According to r2SCAN+rVV10 and r2SCAN, Ag2In2TeS3 (space group C2) has a maximum longitudinal piezoelectric modulus e of 0.36 C m⁻², a maximum longitudinal piezoelectric strain coefficient of 8.6 pC/N, a largest piezoelectric shear constant d of 18.2 pC/N, an absolute hydrostatic piezoelectric constant dh of 1.6 pC/N, a largest longitudinal piezoelectric voltage constant of 87.5 mV m/N and a largest electromechanical coupling k_t² of 1.7 %.

According to r2SCAN+rVV10 and r2SCAN, LaKSiS₄ (space group P2₁, no. 4) has a maximum longitudinal piezoelectric modulus e of 1.21 C m⁻², a maximum longitudinal piezoelectric strain coefficient of 24.9 pC/N, a largest piezoelectric shear constant d of 25.3 pC/N, an absolute hydrostatic piezoelectric constant dh of 18.7 pC/N, a largest longitudinal piezoelectric voltage constant of 139 mV m/N and a largest electromechanical coupling k_t² of 16.0 %.